compound  method  remark  NH3 dissociated-state energy with the fragments next to each other (r2SCAN meta-GGA) [eV]
C40 niobium digermanide(11-21) slab  DFT-r2SCAN  on (11−21), N next to Nb, H to Ge and Nb  -0.64